Calculated properties

Crystal & Symmetry & System & Functional & Remark & Result \\
\hline
Ti3Mg2O8 & P6_3mc & Mg_i, optimal growth conditions for forming the defect & r2SCAN with HSE06 band edges & further charges may be stable & defect formation energy at the valence band maximum (q = +2) -6.79 eV \\
Mg4Te3S & Pmn21 & Te on S's site, in the growth that favours it most & r2SCAN+rVV10 with HSE06 band edges & - & defect formation energy at the valence band maximum (q = +2) 0.48 eV; defect formation energy at the valence band maximum (q = +1) -0.18 eV; defect formation energy at the valence band maximum (q = 0) -0.05 eV \\
CuGePS & R3m & Sb_Ge, optimal growth conditions for forming the defect & r2SCAN with HSE06 band edges & - & defect formation energy at the valence band maximum (q = +1) 1.02 eV; defect formation energy at the valence band maximum (q = 0) 1.43 eV; defect formation energy at the valence band maximum (q = -1) 2.11 eV \\
Mg2Ge3O8 & C2/m & O vacancy, site 8j at 0.11 0.23 0.87, in the growth that favours it most & r2SCAN with HSE06 band edges & further charges may be stable & defect formation energy at the valence band maximum (q = +2) -3.83 eV; defect formation energy at the valence band maximum (q = +1) -0.51 eV; defect formation energy at the valence band maximum (q = 0) 2.68 eV; defect formation energy at the valence band maximum (q = -1) 7.98 eV; defect formation energy at the valence band maximum (q = -2) 13.33 eV \\